r²SCAN run on orthorhombic zirconium nickel arsenide ZrNiAs (Pnma, #62) finished: 4p-projected electron count per As site in the occupied bands = 3.8, As 4p-band center vs. EF (occupied states) = -4.89 eV
r²SCAN run on orthorhombic CaNi2In3 intermetallic (Cmcm, #63) finished: 3d-projected electron count per Ni site in the occupied bands = 9.0, Ni 3d-band center vs. EF (occupied states) = -1.73 eV, 5s-projected electron count per In site in the occupied bands = 1.2, In 5s-band center vs. EF (occupied states) = -5.83 eV, 5p-projected electron count per In site in the occupied bands = 2.4, In 5p-band center vs. EF (occupied states) = -3.13 eV
r²SCAN run on tetragonal niobium iron germanide Nb4FeGe3 (I4/mcm, #140) finished: 4d-projected electron count per Nb site in the occupied bands = 4.4, Nb 4d-band center vs. EF (occupied states) = -2.47 eV, 3d-projected electron count per Fe site in the occupied bands = 6.7, Fe 3d-band center vs. EF (occupied states) = -3.00 eV, 4s-projected electron count per Ge site in the occupied bands = 1.2, Ge 4s-band center vs. EF (occupied states) = -9.72 eV
r²SCAN run on orthorhombic Y6In5Sn intermetallic (Immm, #71) finished: 4d-projected electron count per Y site in the occupied bands = 2.1, Y 4d-band center vs. EF (occupied states) = -2.15 eV, 5s-projected electron count per In site in the occupied bands = 1.2, In 5s-band center vs. EF (occupied states) = -5.96 eV, 5p-projected electron count per In site in the occupied bands = 2.2, In 5p-band center vs. EF (occupied states) = -2.36 eV
r²SCAN run on hexagonal InGa4Bi intermetallic (P6/mmm, #191) finished: 5s-projected electron count per In site in the occupied bands = 1.4, In 5s-band center vs. EF (occupied states) = -3.97 eV, 5p-projected electron count per In site in the occupied bands = 1.3, In 5p-band center vs. EF (occupied states) = -4.00 eV, 4s-projected electron count per Ga site in the occupied bands = 1.1, Ga 4s-band center vs. EF (occupied states) = -6.29 eV
r2SCAN+rVV10 run on C10H17NO6 (P21) finished: 2p-projected electron count per C site in the occupied bands = 2.6, occupied C 2p band centre relative to the VBM = -5.01 eV, 1s-projected electron count per H site in the occupied bands = 0.6, occupied H 1s band centre relative to the VBM = -4.95 eV, 2p-projected electron count per O site in the occupied bands = 4.6, occupied O 2p band centre relative to the VBM = -3.42 eV
r²SCAN run on orthorhombic Au4Zn2Ga intermetallic (Cmcm, #63) finished: 5d-projected electron count per Au site in the occupied bands = 9.7, Au 5d-band center vs. EF (occupied states) = -4.88 eV, 3d-projected electron count per Zn site in the occupied bands = 10, Zn 3d-band center vs. EF (occupied states) = -7.79 eV, 4s-projected electron count per Ga site in the occupied bands = 1.5, Ga 4s-band center vs. EF (occupied states) = -6.36 eV
r²SCAN run on hexagonal La10Ge3Bi3 (P-62m, #189) finished: 4p-projected electron count per Ge site in the occupied bands = 3.0, Ge 4p-band center vs. EF (occupied states) = -1.49 eV, 6s-projected electron count per Bi site in the occupied bands = 1.5, Bi 6s-band center vs. EF (occupied states) = -10.93 eV, 6p-projected electron count per Bi site in the occupied bands = 3.5, Bi 6p-band center vs. EF (occupied states) = -2.56 eV
r2SCAN+rVV10 run on monoclinic Cs2NbBr4F2 (C2/m, #12) finished: 5p-projected electron count per Cs site in the occupied bands = 6.0, occupied Cs 5p band centre relative to the VBM = -8.05 eV, 4d-projected electron count per Nb site in the occupied bands = 3.0, occupied Nb 4d band centre relative to the VBM = -3.86 eV, 4p-projected electron count per Br site in the occupied bands = 5.5, occupied Br 4p band centre relative to the VBM = -2.81 eV
r2SCAN+rVV10 run on orthorhombic Sr5Ge2Sb2 (Cmce, #64) finished: 5p-projected electron count per Sb site in the occupied bands = 4.9, occupied Sb 5p band centre relative to the VBM = -1.30 eV
r²SCAN run on TiV5Ru6 (Immm) finished: 3d-projected electron count per Ti site in the occupied bands = 2.8, Ti 3d-band center vs. EF (occupied states) = -3.16 eV, 3d-projected electron count per V site in the occupied bands = 3.8, V 3d-band center vs. EF (occupied states) = -2.69 eV, 4d-projected electron count per Ru site in the occupied bands = 7.3, Ru 4d-band center vs. EF (occupied states) = -3.53 eV
r²SCAN run on hexagonal V4C2SbS (P-6m2, #187) finished: 5p-projected electron count per Sb site in the occupied bands = 3.5, Sb 5p-band center vs. EF (occupied states) = -4.29 eV, 3p-projected electron count per S site in the occupied bands = 4.6, S 3p-band center vs. EF (occupied states) = -5.67 eV
r2SCAN+rVV10 run on Cs2ZnI2Br2 (Ama2) finished: 4p-projected electron count per Br site in the occupied bands = 5.7, occupied Br 4p band centre relative to the VBM = -1.32 eV
r²SCAN run on SrRh2Zn2 (I4/mmm) finished: 4d-projected electron count per Rh site in the occupied bands = 8.9, Rh 4d-band center vs. EF (occupied states) = -1.67 eV, 3d-projected electron count per Zn site in the occupied bands = 10, Zn 3d-band center vs. EF (occupied states) = -6.86 eV
r²SCAN run on Ca2IrCuAl4 (Amm2) finished: 5d-projected electron count per Ir site in the occupied bands = 8.4, Ir 5d-band center vs. EF (occupied states) = -2.95 eV, 3d-projected electron count per Cu site in the occupied bands = 9.7, Cu 3d-band center vs. EF (occupied states) = -3.76 eV, 3p-projected electron count per Al site in the occupied bands = 2.5, Al 3p-band center vs. EF (occupied states) = -2.87 eV
r²SCAN run on orthorhombic nickel rhodium platinum germanide NiRhPtGe (Fmmm, #69) finished: 4s-projected electron count per Ge site in the occupied bands = 1.4, Ge 4s-band center vs. EF (occupied states) = -9.61 eV, 4p-projected electron count per Ge site in the occupied bands = 2.7, Ge 4p-band center vs. EF (occupied states) = -5.02 eV
r²SCAN run on orthorhombic Y4InCBi (Cmcm, #63) finished: 4d-projected electron count per Y site in the occupied bands = 1.9, 5s-projected electron count per In site in the occupied bands = 1.2, In 5s-band center vs. EF (occupied states) = -5.61 eV, 5p-projected electron count per In site in the occupied bands = 2.7, In 5p-band center vs. EF (occupied states) = -1.33 eV, 2p-projected electron count per C site in the occupied bands = 3.3
r²SCAN run on Nb4SiC2As (P-6m2) finished: 4d-projected electron count per Nb site in the occupied bands = 4.1, Nb 4d-band center vs. EF (occupied states) = -3.56 eV, 3p-projected electron count per Si site in the occupied bands = 2.8, Si 3p-band center vs. EF (occupied states) = -3.07 eV, 2p-projected electron count per C site in the occupied bands = 3.2, C 2p-band center vs. EF (occupied states) = -4.62 eV
r²SCAN run on hexagonal zirconium cobalt selenide Zr6CoSe2 (P-62m, #189) finished: 4d-projected electron count per Zr site in the occupied bands = 3.2, Zr 4d-band center vs. EF (occupied states) = -1.89 eV, 3d-projected electron count per Co site in the occupied bands = 7.8, Co 3d-band center vs. EF (occupied states) = -2.05 eV, 4p-projected electron count per Se site in the occupied bands = 4.4, Se 4p-band center vs. EF (occupied states) = -5.62 eV
r2SCAN+rVV10 run on orthorhombic Ba4Te3Se (Pmmm, #47) finished: 5p-projected electron count per Ba site in the occupied bands = 6.0, occupied Ba 5p band centre relative to the VBM = -12.48 eV, 5s-projected electron count per Te site in the occupied bands = 1.9, occupied Te 5s band centre relative to the VBM = -9.27 eV, 5p-projected electron count per Te site in the occupied bands = 5.4, occupied Te 5p band centre relative to the VBM = -0.97 eV
r²SCAN run on trigonal strontium lanthanum palladium phosphide SrLaPd2P2 (P-3m1, #164) finished: 5d-projected electron count per La site in the occupied bands = 2.0, 4f-projected electron count per La site in the occupied bands = 0.2, La 4f-band center vs. EF (occupied states) = -1.87 eV, 4d-projected electron count per Pd site in the occupied bands = 9.3, Pd 4d-band center vs. EF (occupied states) = -3.23 eV, 3p-projected electron count per P site in the occupied bands = 4.1
r²SCAN run on Ta3C2 (R-3m) finished: 5d-projected electron count per Ta site in the occupied bands = 3.8, Ta 5d-band center vs. EF (occupied states) = -3.91 eV, 2p-projected electron count per C site in the occupied bands = 3.3, C 2p-band center vs. EF (occupied states) = -5.19 eV
r²SCAN run on orthorhombic titanium molybdenum silicide Ti3Mo2Si3 (Amm2, #38) finished: 3d-projected electron count per Ti site in the occupied bands = 3.0, Ti 3d-band center vs. EF (occupied states) = -1.85 eV, 4d-projected electron count per Mo site in the occupied bands = 5.4, Mo 4d-band center vs. EF (occupied states) = -2.25 eV, 3p-projected electron count per Si site in the occupied bands = 3.0, Si 3p-band center vs. EF (occupied states) = -3.43 eV
r2SCAN+rVV10 run on monoclinic BaGeS3 (P21/c, #14) finished: 5p-projected electron count per Ba site in the occupied bands = 6.0, occupied Ba 5p band centre relative to the VBM = -12.22 eV, 4s-projected electron count per Ge site in the occupied bands = 1.2, occupied Ge 4s band centre relative to the VBM = -10.07 eV, 4p-projected electron count per Ge site in the occupied bands = 2.2, 3p-projected electron count per S site in the occupied bands = 4.8
r²SCAN run on monoclinic rubidium cobalt scandium sulfide RbCoScS3 (P21/m, #11) finished: 4p-projected electron count per Rb site in the occupied bands = 6.0, occupied Rb 4p band centre relative to the VBM = -10.94 eV, 3d-projected electron count per Co site in the occupied bands = 7.5, occupied Co 3d band centre relative to the VBM = -2.57 eV, 3d-projected electron count per Sc site in the occupied bands = 1.6, 3p-projected electron count per S site in the occupied bands = 4.9
r²SCAN run on YAu6Sn (C2/m) finished: 4d-projected electron count per Y site in the occupied bands = 2.3, Y 4d-band center vs. EF (occupied states) = -3.38 eV, 5d-projected electron count per Au site in the occupied bands = 9.7, Au 5d-band center vs. EF (occupied states) = -4.71 eV, 5s-projected electron count per Sn site in the occupied bands = 1.7, Sn 5s-band center vs. EF (occupied states) = -7.32 eV
r²SCAN run on orthorhombic rubidium magnesium hydride Rb4Mg3H10 (Cmce, #64) finished: 4p-projected electron count per Rb site in the occupied bands = 6.0, occupied Rb 4p band centre relative to the VBM = -10.25 eV, 1s-projected electron count per H site in the occupied bands = 1.7, occupied H 1s band centre relative to the VBM = -1.40 eV
r²SCAN run on monoclinic La8Co3Ir2 intermetallic (C2/m, #12) finished: 5d-projected electron count per Ir site in the occupied bands = 8.0, Ir 5d-band center vs. EF (occupied states) = -2.80 eV
r²SCAN run on hexagonal scandium cobalt silicide ScCo3Si2 (P6/mmm, #191) finished: 3d-projected electron count per Sc site in the occupied bands = 1.9, Sc 3d-band center vs. EF (occupied states) = -2.16 eV, 3d-projected electron count per Co site in the occupied bands = 8.0, Co 3d-band center vs. EF (occupied states) = -1.88 eV, 3p-projected electron count per Si site in the occupied bands = 3.0, Si 3p-band center vs. EF (occupied states) = -4.34 eV
r²SCAN run on Pd6SbAs2 (C2/m) finished: 4d-projected electron count per Pd site in the occupied bands = 9.3, Pd 4d-band center vs. EF (occupied states) = -3.12 eV, 5s-projected electron count per Sb site in the occupied bands = 1.6, Sb 5s-band center vs. EF (occupied states) = -10.20 eV, 5p-projected electron count per Sb site in the occupied bands = 3.2, Sb 5p-band center vs. EF (occupied states) = -4.35 eV
r2SCAN+rVV10 run on monoclinic potassium cerium yttrium sulfide K3Ce2YS6 (C2/m, #12) finished: 3p-projected electron count per K site in the occupied bands = 6.0, occupied K 3p band centre relative to the VBM = -14.54 eV, 5d-projected electron count per Ce site in the occupied bands = 1.7, 4f-projected electron count per Ce site in the occupied bands = 1.2, occupied Ce 4f band centre relative to the VBM = -0.34 eV, 4d-projected electron count per Y site in the occupied bands = 1.7
r2SCAN+U run on cubic strontium iron americium oxide Sr2FeAmO6 (Fm-3m, #225) finished: 3d-projected electron count per Fe site in the occupied bands = 5.6, occupied Fe 3d band centre relative to the VBM = -6.10 eV, 6d-projected electron count per Am site in the occupied bands = 1.6, occupied Am 6d band centre relative to the VBM = -3.74 eV, 5f-projected electron count per Am site in the occupied bands = 5.9, occupied Am 5f band centre relative to the VBM = -1.36 eV